Calculated properties

Q: What does r2SCAN give for Zr6FeGe2 (P-62m)?
A: The bulk modulus is 112 GPa.

Task: estimate the r2SCAN result for NiPd2Zn (P4/mmm).
Answer: bulk modulus 173 GPa

Task: estimate the PBEsol result for fluorite-type nickel disilicide.
Answer: bulk modulus 156 GPa

Q: What does r2SCAN+rVV10 give for BaSnS2 (Pm)?
A: The bulk modulus is 43 GPa.